Computed values

| crystal | space group | theory | result |
|---|---|---|---|
| HfMoO4(TeO3) | #1 | r2SCAN+D4 | cell volume V (20 atoms) 336.4 Å³; volume per atom 16.82 Å³ |
| rock-salt ThS | - | rev-vdW-DF2 | cell volume V (Z = 4) 185.0 Å³; volume per atom 23.13 Å³ |
| KHCO3 | P1 | DFT (PBEsol) | cell volume V (Z = 1) 78.12 Å³; volume per atom 13.02 Å³ |
| IrHgIn3 | Pm-3m | r2SCAN meta-GGA | cell volume V (5 atoms) 138.1 Å³ |
| rock-salt ZrN | Fm-3m | revPBE | cell volume V 97.87 Å³; number of atoms in the cell 8 |
| Rb(H2SeO3)(HSeO3) | #19 | optB88-vdW | cell volume V 654.7 Å³; number of formula units Z 4 |
| MgTi2O5 | #63 | HSE06 hybrid DFT | cell volume V 419.5 Å³; number of formula units Z 4; volume per atom 13.11 Å³ |
| Sc2Se3 | #70 | r2SCAN+rVV10 | cell volume V 1907 Å³; number of atoms in the cell 80; volume per atom 23.84 Å³ |
| TiNbZn4 | #216 | DFT (PBEsol) | cell volume V (24 atoms) 346.2 Å³; volume per atom 14.43 Å³ |
| VCoSi | #194 | PET-OMat-S (machine-learned potential) | cell volume V 70.99 Å³; number of formula units Z 2 |
| Ru2VGe | #225 | DFT (PBEsol) | cell volume V 211.0 Å³; number of formula units Z 4 |
| rock-salt PbSe | #225 | DFT (PBEsol) | cell volume V (Z = 4) 227.4 Å³ |
| SrPd2In | #59 | r2SCAN meta-GGA | cell volume V (Z = 2) 190.5 Å³ |
| NiAs-type ZrTe | - | DFT (PBEsol) | cell volume V (Z = 2) 92.02 Å³ |
| SrAgBi | #186 | SevenNet-0 (machine-learned potential) | cell volume V (6 atoms) 178.1 Å³ |
| MnP-type PtGe | Pnma | DFT (PBE) | cell volume V (8 atoms) 135.6 Å³; volume per atom 16.96 Å³ |
| YKSe2 | #164 | DFT (PBEsol) | cell volume V (Z = 1) 114.4 Å³; volume per atom 28.59 Å³ |
| FePt4 | I4/m | r2SCAN meta-GGA | cell volume V (10 atoms) 148.4 Å³ |
| K2Ho2PaSe6 | #12 | r2SCAN+rVV10 | cell volume V (22 atoms) 682.0 Å³ |
| Hf2W3VC6 | #156 | r2SCAN meta-GGA | cell volume V (Z = 1) 129.0 Å³ |
| CaTi2Ir2 | I4/mmm | MACE-MPA-0 (machine-learned potential) | cell volume V (Z = 2) 196.2 Å³ |
| FrTbTe2 | R-3m | r2SCAN+rVV10 | cell volume V (hexagonal axes, 12 atoms) 478.0 Å³ |
| In2S3 | #12 | optB88-vdW | cell volume V (20 atoms) 477.2 Å³ |
| RbHS | #63 | DFT (PBEsol) | cell volume V (12 atoms) 297.5 Å³ |